At the r2SCAN with HSE06 band edges level, Ca vacancy in CaSi(BO3)2 (R-3) (in the growth that favours it most) shows a formation energy with Fermi level at valence band top (charge +1) of 4.55 eV, a formation energy with Fermi level at valence band top (charge 0) of 5.57 eV, a formation energy with Fermi level at valence band top (charge -1) of 6.33 eV and a formation energy with Fermi level at valence band top (charge -2) of 8.81 eV.

According to r2SCAN with HSE06 band edges, antisite Bi on the Ta sublattice (Bi_Ta) in bismuth tantalate (BiTaO4) (Pnna, no. 52) (in the growth that favours it most) (remark: further charges may be stable) has a formation energy with Fermi level at valence band top (charge +2) of 0.62 eV, a formation energy with Fermi level at valence band top (charge 0) of 1.20 eV, a formation energy with Fermi level at valence band top (charge -1) of 3.65 eV and a formation energy with Fermi level at valence band top (charge -2) of 5.79 eV.

At the r2SCAN+rVV10 with HSE06 band edges level, substitutional F on the Se site (F_Se) in cesium terbium zinc selenide (CsTbZnSe3) (Cmcm, no. 63) (site 8f at 0 0.38 0.56, in the growth that favours it most) shows a formation energy with Fermi level at valence band top (charge +1) of -0.34 eV, a formation energy with Fermi level at valence band top (charge 0) of 1.90 eV and a formation energy with Fermi level at valence band top (charge -1) of 3.82 eV.

According to r2SCAN+rVV10 with HSE06 band edges, substitutional As on the Te site (As_Te) in gallium germanium telluride (GaGeTe) (R-3m, no. 166) (in the growth that favours it most) has a formation energy with Fermi level at valence band top (charge 0) of 0.64 eV and a formation energy with Fermi level at valence band top (charge -1) of 0.66 eV.

According to r2SCAN with HSE06 band edges, substitutional Al on the Mg site (Al_Mg) in dolomite calcium magnesium carbonate (R-3, no. 148) (in the growth that favours it most) has a formation energy with Fermi level at valence band top (charge +1) of -2.98 eV and a formation energy with Fermi level at valence band top (charge 0) of 3.22 eV.

At the r2SCAN with HSE06 band edges level, substitutional C on the N site (C_N) in SrWON2 (P1, no. 1) (site 1a at 1.0 0.03 0.5, in equilibrium with the phases into which the crystal would decompose) shows a formation energy with Fermi level at valence band top (charge 0) of 3.19 eV and a formation energy with Fermi level at valence band top (charge -1) of 3.89 eV.

According to r2SCAN with HSE06 band edges, Al on Ti's site in ScTiSbO6 (P-31c) (in the growth that favours it most) (remark: further charges may be stable) has a formation energy with Fermi level at valence band top (charge -1) of 2.35 eV.

At the r2SCAN with HSE06 band edges level, an O interstitial (O_i) in BaBi2B4O10 (P21/c, no. 14) (in the growth that favours it most) shows a formation energy with Fermi level at valence band top (charge +2) of 0.85 eV, a formation energy with Fermi level at valence band top (charge +1) of 1.49 eV, a formation energy with Fermi level at valence band top (charge 0) of 2.52 eV, a formation energy with Fermi level at valence band top (charge -1) of 4.76 eV and a formation energy with Fermi level at valence band top (charge -2) of 6.71 eV.

According to r2SCAN with HSE06 band edges, O vacancy in CdSO4·H2O (P21/c) (site 4e at 0.28 0.1 0.23, in the growth that favours it most) (remark: further charges may be stable) has a formation energy with Fermi level at valence band top (charge +2) of -2.87 eV and a formation energy with Fermi level at valence band top (charge 0) of 2.09 eV.

At the r2SCAN with HSE06 band edges level, In on Cd's site in Cu2CdGeSe2S2 (C2) (in the growth that favours it most) shows a formation energy with Fermi level at valence band top (charge +1) of -0.25 eV, a formation energy with Fermi level at valence band top (charge 0) of 0.94 eV and a formation energy with Fermi level at valence band top (charge -1) of 2.89 eV.

At the r2SCAN with HSE06 band edges level, substitutional Co on the La site (Co_La) in tetragonal lanthanum oxyfluoride (P4/nmm, no. 129) (in the growth that favours it most) shows a formation energy with Fermi level at valence band top (charge -1) of 4.32 eV, a formation energy with Fermi level at valence band top (charge -2) of 8.60 eV, a formation energy with Fermi level at valence band top (charge -3) of 14.11 eV and a formation energy with Fermi level at valence band top (charge -4) of 20.10 eV.

At the r2SCAN+rVV10 with HSE06 band edges level, substitutional As on the Se site (As_Se) in RbBSe3 (P21/c, no. 14) (site 4e at 0.44 0.68 0.68, in the growth that favours it most) shows a formation energy with Fermi level at valence band top (charge +1) of 0.40 eV, a formation energy with Fermi level at valence band top (charge 0) of 0.92 eV and a formation energy with Fermi level at valence band top (charge -1) of 1.80 eV.

At the r2SCAN+rVV10 with HSE06 band edges level, substitutional N on the S site (N_S) in Cu2ZnGeTe3S (Cm, no. 8) (in the growth that favours it most) shows a formation energy with Fermi level at valence band top (charge 0) of 2.21 eV and a formation energy with Fermi level at valence band top (charge -1) of 2.26 eV.

According to r2SCAN with HSE06 band edges, antisite Cu on the Si sublattice (Cu_Si) in Cu2SiS3 (Cmc21, no. 36) (in the growth that favours it most) has a formation energy with Fermi level at valence band top (charge -3) of 5.72 eV.

At the r2SCAN with HSE06 band edges level, Si on O's site in Ca3SiO (Imma) (in the growth that favours it most) (remark: further charges may be stable) shows a formation energy with Fermi level at valence band top (charge +2) of 3.92 eV, a formation energy with Fermi level at valence band top (charge +1) of 3.84 eV, a formation energy with Fermi level at valence band top (charge 0) of 4.07 eV, a formation energy with Fermi level at valence band top (charge -1) of 4.21 eV and a formation energy with Fermi level at valence band top (charge -2) of 4.75 eV.

According to r2SCAN+rVV10 with HSE06 band edges, Cl vacancy in Cs5Nb2S4Cl9 (Immm) (site 8l at 0 0.25 0.13, in the growth that favours it most) has a formation energy with Fermi level at valence band top (charge +1) of 0.47 eV, a formation energy with Fermi level at valence band top (charge 0) of 1.46 eV, a formation energy with Fermi level at valence band top (charge -1) of 2.87 eV, a formation energy with Fermi level at valence band top (charge -2) of 5.73 eV and a formation energy with Fermi level at valence band top (charge -3) of 8.85 eV.

According to r2SCAN with HSE06 band edges, Si vacancy in 27R-SiC (R3m) (site 3a at 0 0 0.44, in the growth that favours it most) has a formation energy with Fermi level at valence band top (charge +2) of 3.05 eV, a formation energy with Fermi level at valence band top (charge +1) of 4.38 eV, a formation energy with Fermi level at valence band top (charge -1) of 8.18 eV, a formation energy with Fermi level at valence band top (charge -2) of 10.66 eV, a formation energy with Fermi level at valence band top (charge -3) of 13.72 eV and a formation energy with Fermi level at valence band top (charge -4) of 17.27 eV.

At the r2SCAN with HSE06 band edges level, a S monovacancy (V_S) in silver mercury gallium sulfide (AgHg2GaS4) (I-42m, no. 121) (in the growth that favours it most) (remark: further charges may be stable) shows a formation energy with Fermi level at valence band top (charge +2) of -0.25 eV and a formation energy with Fermi level at valence band top (charge 0) of 1.14 eV.

According to r2SCAN with HSE06 band edges, substitutional Ba on the Rb site (Ba_Rb) in rubidium hafnium fluoride (RbHfF5) (Cmce, no. 64) (in the growth that favours it most) (remark: further charges may be stable) has a formation energy with Fermi level at valence band top (charge +1) of -6.24 eV.

According to r2SCAN+rVV10 with HSE06 band edges, substitutional Cl on the Se site (Cl_Se) in Ga2TeSe4 (I4/m, no. 87) (in the growth that favours it most) (remark: further charges may be stable) has a formation energy with Fermi level at valence band top (charge +1) of 0.04 eV and a formation energy with Fermi level at valence band top (charge -1) of 2.82 eV.

According to r2SCAN with HSE06 band edges, H in an interstitial position (H_i) in dibarium trisilicate (Ba2Si3O8) (P21/c, no. 14) (in the growth that favours it most) has a formation energy with Fermi level at valence band top (charge +1) of -2.14 eV, a formation energy with Fermi level at valence band top (charge 0) of 2.95 eV and a formation energy with Fermi level at valence band top (charge -1) of 6.14 eV.

At the r2SCAN with HSE06 band edges level, antisite Hg on the S sublattice (Hg_S) in mercury beryllium sulfide (HgBeS2) (Pna21, no. 33) (site 4a at 0.11 0.16 0.6, in the growth that favours it most) shows a formation energy with Fermi level at valence band top (charge +2) of -0.89 eV, a formation energy with Fermi level at valence band top (charge 0) of 3.06 eV, a formation energy with Fermi level at valence band top (charge -1) of 5.55 eV, a formation energy with Fermi level at valence band top (charge -2) of 8.10 eV, a formation energy with Fermi level at valence band top (charge -3) of 10.97 eV and a formation energy with Fermi level at valence band top (charge -4) of 13.82 eV.

According to r2SCAN+rVV10 with HSE06 band edges, substitutional Al on the Mg site (Al_Mg) in ordered Mg0.5Cd0.5Te0.25Se0.75 (C2, no. 5) (in the growth that favours it most) has a formation energy with Fermi level at valence band top (charge +1) of -1.57 eV, a formation energy with Fermi level at valence band top (charge 0) of 0.78 eV and a formation energy with Fermi level at valence band top (charge -1) of 3.94 eV.

According to r2SCAN with HSE06 band edges, antisite Sn on the Mg sublattice (Sn_Mg) in dolomite-type MgSn(BO3)2 (in the growth that favours it most) (remark: further charges may be stable) has a formation energy with Fermi level at valence band top (charge +2) of -5.74 eV, a formation energy with Fermi level at valence band top (charge +1) of -1.67 eV and a formation energy with Fermi level at valence band top (charge 0) of 2.29 eV.